Compound & Symmetry & Case & Method & Remark & Result \\
\hline
cubic La3Au3Sb4 & I-43d & - & r²SCAN+rVV10 & - & calculated density 9.47 g/cm3; decomposition energy ΔEd (compound minus competing phases) -71 meV atom⁻¹; atomization energy per atom 4.62 eV/atom \\
monoclinic CuInMo2O8 & C2/c & p-type carriers & r²SCAN with spin–orbit coupling & The undoped crystal's own electrons and holes change the coefficient by 10 μV/K or more up to 10¹⁹ per cm³ at 600 K and up to 10²⁰ at 900 K, and the second set's often at heavier doping and lower temperature too. Those values, of which some even have their sign reversed, hang on the gap, and on giving electrons and holes the same relaxation time. r2SCAN usually makes a gap too narrow. HSE06 gives these bands a gap of 1.18 eV & max. power factor/τ (T = 300 K) 10 ×10¹⁰ W/(m K² s); max. power factor/τ (T = 600 K) 15 ×10¹⁰ W/(m K² s); max. power factor/τ (T = 900 K) 16 ×10¹⁰ W/(m K² s) \\
orthorhombic AlI3Cl4 & Pmn2_1 & - & r²SCAN+rVV10 & - & formation enthalpy -0.94 eV/atom \\
tetragonal Bi15Po2O16Cl15 & P4mm & - & r²SCAN+rVV10 & - & formation enthalpy -1.41 eV/atom \\
monoclinic LiPa8S17 & C2/m & - & r2SCAN & - & 6d-projected local density of states at the Fermi level per eV per protactinium atom 0.11; 5f-projected local density of states at the Fermi level per eV per protactinium atom 1.19; 3p-projected local density of states at the Fermi level per eV per sulfur atom 0.025 \\
hexagonal Zr9Zn4O3 & P6_3/mmc & - & r2SCAN & - & 4d-projected local density of states at the Fermi level per eV per zirconium atom 0.76; 3d-projected local density of states at the Fermi level per eV per zinc atom 0.014; 2p-projected local density of states at the Fermi level per eV per oxygen atom 0.032 \\
Sr12Ca3Mg & P4/mmm & - & r2SCAN & - & nearest-neighbour bond length d(Sr–Mg) 3.96 Å; nearest-neighbour spacing d(Sr–Sr) 3.96 Å; nearest-neighbour bond length d(Sr–Ca) 4.20 Å \\
antiperovskite Mn3RhN & - & (110) face, top layer MnRhN, then 2 Mn & r2SCAN & - & workfunction 4.15 eV \\
tetragonal Mg5Zn3 & I4/mmm & - & r2SCAN & - & optical dielectric constant (real part, 633 nm) -35; ε2 at 633 nm 17 \\
β-sodium tetrahydridoborate & P4_2/nmc & Si substitutional on B (Si_B), chemical potential limit: equilibrium with host decomposition phases & r²SCAN with HSE06 band edges & further charges may be stable & formation energy for EF in the middle of the band gap 1.68 eV \\
Ba5Ti2N6 & P-1 & - & HSE06 & - & calculated band gap 2.42 eV \\
triclinic Gd3CuO6 & P-1 & - & r2SCAN & - & average screening contribution to the O 1s shift 0.97 eV \\